La4BiSb2As (P2/m, no. 10) by r²SCAN+rVV10 → solar-weighted absorptance of an optically thick sample 62 %, luminous transmittance T_lum for a 10 nm thin film 42 %, spectral width of the indefinite-permittivity range 0.00 eV, mean imaginary part of the interband dielectric function from 800 to 2500 nm 11
BaCrS2 (P4/nmm, no. 129) by DFT-r2SCAN → solar-weighted absorptance of an optically thick sample 76 %, luminous transmittance T_lum for a 10 nm thin film 79 %, spectral width of the indefinite-permittivity range 0.00 eV, mean imaginary part of the interband dielectric function from 800 to 2500 nm 5.7
AgBi2IrO6 (R3, no. 146) by DFT-r2SCAN → solar-weighted absorptance of an optically thick sample 70 %, luminous transmittance T_lum for a 10 nm thin film 70 %, spectral width of the indefinite-permittivity range 0.05 eV, mean imaginary part of the interband dielectric function from 800 to 2500 nm 13
BaAuSb (P63/mmc, no. 194) by r²SCAN+rVV10 → solar-weighted absorptance of an optically thick sample 58 %, luminous transmittance T_lum for a 10 nm thin film 23 %, spectral width of the indefinite-permittivity range 0.00 eV, mean imaginary part of the interband dielectric function from 800 to 2500 nm 8.5
vanadium disulfide (VS2) (R-3m, no. 166) by r²SCAN+rVV10 → solar-weighted absorptance of an optically thick sample 58 %, luminous transmittance T_lum for a 10 nm thin film 41 %, spectral width of the indefinite-permittivity range 0.00 eV, mean imaginary part of the interband dielectric function from 800 to 2500 nm 21
YbCdGe (P-62m, no. 189) by DFT-r2SCAN → solar-weighted absorptance of an optically thick sample 48 %, luminous transmittance T_lum for a 10 nm thin film 15 %, spectral width of the indefinite-permittivity range 0.00 eV, mean imaginary part of the interband dielectric function from 800 to 2500 nm 25
antiperovskite Sr3PbO (Pm-3m) by r²SCAN+rVV10 → solar-weighted absorptance of an optically thick sample 64 %, luminous transmittance T_lum for a 10 nm thin film 41 %, mean imaginary part of the interband dielectric function from 800 to 2500 nm 8.3
calcium monofluoride (CaF) (P4/nmm, no. 129) by r²SCAN+rVV10 → solar-weighted absorptance of an optically thick sample 44 %, spectral width of the indefinite-permittivity range 2.21 eV, mean imaginary part of the interband dielectric function from 800 to 2500 nm 0.23
ordered RuTe0.5Se1.5 (Pm, no. 6) by r²SCAN+rVV10 → solar-weighted absorptance of an optically thick sample 52 %, luminous transmittance T_lum for a 10 nm thin film 25 %, spectral width of the indefinite-permittivity range 0.00 eV, mean imaginary part of the interband dielectric function from 800 to 2500 nm 15
LaGaN (R-3m, no. 166) by DFT-r2SCAN → solar-weighted absorptance of an optically thick sample 63 %, luminous transmittance T_lum for a 10 nm thin film 37 %, spectral width of the indefinite-permittivity range 0.00 eV, mean imaginary part of the interband dielectric function from 800 to 2500 nm 7.1
YBi2F11 (Ibam, no. 72) by DFT-r2SCAN → solar-weighted absorptance of an optically thick sample 70 %, luminous transmittance T_lum for a 10 nm thin film 97 %, spectral width of the indefinite-permittivity range 0.94 eV, mean imaginary part of the interband dielectric function from 800 to 2500 nm 6.6